{"compound": "L12 Pt3Ti", "space_group": "Pm-3m", "method": "optB88-vdW", "conventional cell volume [Å³]": 61.74, "number of formula units Z": 1}
{"compound": "HfSn2Te6", "space_group": "P-3m1", "method": "r²SCAN+D3(BJ)", "conventional cell volume (9 atoms) [Å³]": 290.1, "volume per atom [Å³]": 32.23}
{"compound": "rhombohedral In4C3", "space_group": "R-3m", "method": "r2SCAN meta-GGA", "conventional cell volume (hexagonal axes) [Å³]": 356.2, "number of formula units Z": 3, "volume per atom [Å³]": 16.96}
{"compound": "cubic MnPt", "space_group": "Pm-3m", "method": "DFT-LDA", "remark": "not the ground state", "conventional cell volume (2 atoms) [Å³]": 28.16}
{"compound": "triclinic VCr3S4", "space_group": "P-1", "method": "r2SCAN meta-GGA", "conventional cell volume (Z = 1) [Å³]": 131.4}
{"compound": "NiN", "space_group": "F-43m", "method": "r2SCAN meta-GGA", "conventional cell volume [Å³]": 78.72, "number of atoms in the cell": 8}
{"compound": "tetragonal GaFePdHf", "space_group": "I-4m2", "method": "DFT (PBEsol)", "conventional cell volume (8 atoms) [Å³]": 117.7, "volume per atom [Å³]": 14.71}
{"compound": "hexagonal Co3MnHf2", "space_group": "P6_3/mmc", "method": "DFT-LDA", "remark": "not the ground state; doubtful", "conventional cell volume (12 atoms) [Å³]": 152.1, "volume per atom [Å³]": 12.67}
{"compound": "Y3AsO6", "space_group": "Cmc21", "method": "r2SCAN meta-GGA", "conventional cell volume (Z = 4) [Å³]": 566.8}
{"compound": "monoclinic InAsO4 (indium arsenate)", "space_group": "C2/m", "method": "r²SCAN+rVV10", "conventional cell volume [Å³]": 634.1, "number of atoms in the cell": 48, "volume per atom [Å³]": 13.21}
{"compound": "tetragonal Zr3HfO8", "space_group": "I-42m", "method": "DFT (PBEsol)", "conventional cell volume [Å³]": 265.3, "number of formula units Z": 2}
{"compound": "hexagonal Mo3TaCsSe6S2", "space_group": "P-6m2", "method": "r²SCAN+rVV10", "conventional cell volume (13 atoms) [Å³]": 356.8, "volume per atom [Å³]": 27.45}
{"compound": "orthorhombic Ta3Sb5O15", "space_group": "Pnc2", "method": "r²SCAN+rVV10", "conventional cell volume (46 atoms) [Å³]": 660.6}
{"compound": "monoclinic YAsOSe2", "space_group": "P2/c", "method": "r2SCAN meta-GGA", "conventional cell volume (Z = 4) [Å³]": 440.8}
{"compound": "monoclinic TaGaSrS5", "space_group": "C2/c", "method": "DFT (PBEsol)", "conventional cell volume [Å³]": 728.0, "number of atoms in the cell": 32}
{"compound": "MgZn2Te3", "space_group": "P3m1", "method": "DFT (PBEsol)", "conventional cell volume [Å³]": 178.1, "number of formula units Z": 1}